Simulation summary

When p-type transport in tetragonal Sr4SnTe5 (I4/mmm) is calculated with HSE06 with spin–orbit coupling, the peak thermoelectric power factor per relaxation time at 300 K is 22 ×10¹⁰ W/(m K² s), the peak thermoelectric power factor per relaxation time at 600 K is 34 ×10¹⁰ W/(m K² s) and the peak thermoelectric power factor per relaxation time at 900 K is 44 ×10¹⁰ W/(m K² s).
We ran HSE06 on FrAgNpSe3 (Cmcm) and found that its computed bandgap is 1.8 eV.
We ran r2SCAN on Zr6Ti12O (R-3m) and found that its average Bader volume per Zr atom is 22.4 Å3, its average Bader volume per Ti atom is 17.3 Å3 and its average Bader volume per O atom is 9.6 Å3.
When tetragonal PdPt2Al2 (P4/mbm) is calculated with r2SCAN, the mean atomic volume is 15 Å3/atom.
We ran SG4 on monoclinic C3H9ClSi (P21/m) (+3% biaxial strain in the (100) plane) (remark: doubtful) and found that its hole effective mass mh* harmonically averaged over directions is 2.511 m0.
We ran HSE06 on La3BeVS7 (P63) and found that its computed bandgap is 1.2 eV.
We ran r2SCAN on Er3CuGeS7 (P63) and found that its S c-axis RMS displacement at 298 K is 0.095 Å and its rms vibrational amplitude of sulfur in a direction perpendicular to c at 298 K is 0.086 Å.
When monoclinic PdAu3Sn4 (P2/c) is calculated with r2SCAN, the N_4d(EF) of Pd in states/(eV·Pd atom) is 0.19, the N_5d(EF) of Au in states/(eV·Au atom) is 0.091, the N_5s(EF) of Sn in states/(eV·Sn atom) is 0.087 and the N_5p(EF) of Sn in states/(eV·Sn atom) is 0.49.
We ran PBEsol on tetragonal RuPt2CuAl2 (P-4m2) and found that its computed bandgap is 0.0 eV.
When orthorhombic CoGaSb2 (Cmce) is calculated with r2SCAN+rVV10, the formation energy is 0.1 eV atom⁻¹.
We ran r2SCAN on Cs3Y2(NH2)9 (R-3c) and found that its average electron effective mass is 0.45 m0.
When tetragonal BaMg2Cu2 (I4/mmm) (+0.75% uniaxial strain along [001]) is calculated with PBEsol, the frequency of the lowest Γ-point optical mode (negative values denote imaginary frequencies) is 95.84 cm⁻¹.
When cubic Li4(BH4)(NH2)3 (I213) is calculated with r2SCAN, the Kurtz–Perry effective second-harmonic generation coefficient dKP is 0.02 pm/V, the largest second-harmonic generation d coefficient for all-parallel polarisations is 0.03 pm/V, the index of refraction is 1.593 and the Miller's delta is 0.006 pm/V.
We ran GAM on orthorhombic ordered AlAs0.4Sb0.6 (Imm2) and found that its mean atomic volume is 28 Å3/atom.
As measured, Ge2N2O (phase not stated) has a refractive index of 1.8 (film, GeO2 layer nitrided by long ammonia anneal). We ran HSE06+BSE on orthorhombic Ge2N2O (Cmc21) (+2% uniaxial strain along [010]) and found that its n(589 nm) with excitonic effects is 2.107.
We ran r2SCAN on tetragonal CaPdSi3 (I4mm) and found that its C11 is 129 GPa, its C12 is 75.9 GPa, its C13 is 82.7 GPa, its C33 is 161 GPa, its C44 is 52.5 GPa and its C66 is 37.4 GPa.
When GeSc2Te4 (R3m) is calculated with optB88-vdW, the electronic density of states near the Fermi level (within about 0.2 eV) is 0.221 states/eV per atom.
When monoclinic Li4CrTi3S8 (Cm) is calculated with r2SCAN, the net magnetic moment μ is 0.0 μB per atom.
When the Ta_Ti defect in orthorhombic Ba4Ti3O10 (Fmm2) (site 4a at 0 0 0.49, in the growth that favours it most) is calculated with r2SCAN with HSE06 band edges (remark: further charges may be stable), the E_form (EF at midgap) is -1.49 eV.
We ran r2SCAN+rVV10 with HSE06 band edges on tetragonal MgF2(100)/tetragonal NbO2(100) and found that its valence band offset Ev(MgF2) − Ev(NbO2) is -6.12 eV and its conduction band offset Ec(MgF2) − Ec(NbO2) is 1.99 eV.
When electrons in SiS2 (P21/c) is calculated with r2SCAN with spin–orbit coupling, the thermopower at 900 K for a doping level of 1e+18 cm⁻³ is -670 μV/K, the thermopower at 900 K for a doping level of 1e+19 cm⁻³ is -473 μV/K, the thermopower at 900 K for a doping level of 1e+20 cm⁻³ is -289 μV/K and the thermopower at 900 K for a doping level of 1e+21 cm⁻³ is -144 μV/K.
We ran r2SCAN+U+rVV10 on orthorhombic NiPNO5 (Pmn21) and found that its bandgap pressure coefficient αP is 49.9 meV/GPa, its computed hydrostatic deformation potential of the gap (dE_g/dlnV) is -1.11 eV, its computed direct band gap deformation potential ∂Eg,dir/∂ln V is -1.44 eV, its fractional change in magnetic moment per fractional change in volume is 0.02 and its incompressibility K is 22.2 GPa.
We ran HSE06 on triclinic Ti4TeO11 (P-1) and found that its mean atomic volume is 12 Å3/atom.
We ran r2SCAN on the (110) face of monoclinic Sr2CoPd2Si (C2/m) and found that its surface energy γ is 0.5 J/m^2.